According to r2SCAN+D3(BJ), Ca2CuO2Br2 (I4/mmm) has a volume of the conventional unit cell (Z = 2) of 253.4 Å³.

At the r2SCAN level, the Co-Pd compound CoPd$_{7}$ (Fm$\bar{3}$m) shows a volume of the conventional unit cell (32 atoms) of 468.6 Å³.

According to MACE-MPA-0 (machine-learned potential), the scandium palladium platinum antimonide Sc$_{2}$PdPtSb$_{2}$ (P$\bar{4}$m2) has a volume of the conventional unit cell (6 atoms) of 129.4 Å³.

At the r2SCAN+rVV10 level, the silver strontium scandium telluride AgSrScTe$_{3}$ (Cmcm) shows a volume of the conventional unit cell of 691.0 Å³ and a number of atoms in the cell of 24.

According to r2SCAN+rVV10, the neodymium copper antimonide NdCuSb$_{2}$ (P4/nmm) has a volume of the conventional unit cell of 190.4 Å³ and a number of formula units Z of 2.

At the HSE06 level, the Sr-Ir-In compound SrIrIn$_{2}$ (Cmcm) shows a volume of the conventional unit cell of 388.2 Å³ and a number of atoms in the cell of 16.

At the PET-OMAD-S (machine-learned potential) level, the Li-Zr-Ir-Sn compound LiZrIrSn (P4$_{2}$/mmc) shows a volume of the conventional unit cell (8 atoms) of 135.0 Å³.

According to PBEsol, Sr$_{2}$SO (P4/mmm) has a volume of the conventional unit cell (4 atoms) of 89.20 Å³.